1. tetragonal Ge2Lu2O7: r²SCAN volume of the unit cell (Z = 4) 558.8 Å³
2. CrO6RuSn (#102): r2SCAN+U conventional cell volume 196.2 Å³, number of atoms in the cell 18
3. CeCs2Na2Se4 (#12): r2SCAN+rVV10 unit cell volume (Z = 2) 576.5 Å³
4. Fe8Ga (#139): r²SCAN volume of the conventional unit cell (18 atoms) 215.5 Å³
5. B4CCl6O (#160): LDA cell volume V (hexagonal axes, Z = 3) 657.2 Å³
6. HLuSe (#194): r²SCAN conventional cell volume 94.08 Å³, number of formula units Z 2
7. GaPRb (#12): SevenNet-l3i5 (machine-learned potential) unit cell volume (Z = 4) 329.0 Å³
8. TiMo (R-3m): PBE volume of the unit cell (hexagonal axes, Z = 3) 98.28 Å³
9. Zr2In (Cmmm): r²SCAN unit cell volume 269.3 Å³, number of atoms in the cell 12, volume per atom 22.44 Å³
10. Al3GaP4 (P-43m): PBE cell volume (8 atoms) 167.1 Å³, volume per atom 20.89 Å³
11. GaAlBSb3 (C2221): MACE-MPA-0 (machine-learned potential) volume of the unit cell 615.1 Å³, number of atoms in the cell 24
12. Ga2In3PSb4 (#44): PBEsol unit-cell volume 604.0 Å³, number of formula units Z 2
13. Li2Pt3S4 (#14): r²SCAN volume of the conventional unit cell 293.2 Å³, number of atoms in the cell 18
14. B1 LaS: r2SCAN0 conventional cell volume 202.5 Å³, number of atoms in the cell 8
15. AlNaSe4Si (#82): r²SCAN unit cell volume 381.9 Å³, number of atoms in the cell 14, volume per atom 27.28 Å³
16. PmMg2Ir (Cmcm): r²SCAN volume of the conventional unit cell (16 atoms) 354.7 Å³, volume per atom 22.17 Å³
17. Cu2CdSiSe2Te2 (Fmm2): PBEsol cell volume (32 atoms) 787.8 Å³, volume per atom 24.62 Å³
18. Ge3Ni2O8 (#12): PBEsol unit cell volume 263.3 Å³, number of atoms in the cell 26, volume per atom 10.13 Å³
19. CaO6V2 (#12): r²SCAN unit cell volume 255.1 Å³, number of formula units Z 2, volume per atom 14.17 Å³
20. C5Ge18Sn (#157): GFN1-xTB (tight binding) cell volume V (24 atoms) 462.1 Å³, volume per atom 19.25 Å³
21. Y2CI2 (P-3c1): r2SCAN+rVV10 conventional cell volume (70 atoms) 1931 Å³, volume per atom 27.58 Å³
22. Mg3Nb2O8 (#64): r²SCAN cell volume V (52 atoms) 623.0 Å³
23. Co2GeSi (#4): PBEsol unit cell volume 89.80 Å³, number of formula units Z 2, volume per atom 11.23 Å³
24. Bi12O48Sc11Y (#5): r2SCANh volume of the unit cell 1812 Å³, number of atoms in the cell 144
25. BiO6Sr2Ta (#123): SevenNet-0 (machine-learned potential) volume of the conventional unit cell 155.6 Å³, number of atoms in the cell 10
26. Au3Li7 (#12): PBEsol cell volume V (Z = 2) 297.9 Å³
27. PtNi2Fe3 (P3m1): EAM (force field) volume of the conventional unit cell 68.88 Å³, number of atoms in the cell 6
28. OScY3 (#221): r²SCAN volume of the conventional unit cell (5 atoms) 115.9 Å³
29. B3O6Pr (#15): r²SCAN volume of the conventional unit cell (40 atoms) 411.6 Å³
30. Ba2VWO6 (Fm-3m): r2SCAN+U cell volume V (Z = 4) 534.0 Å³
31. C15 Al2Y: MS2 cell volume V (24 atoms) 481.9 Å³
32. Zr3Ti3CoSe2 (P-62m): PBEsol cell volume V (9 atoms) 151.0 Å³, volume per atom 16.77 Å³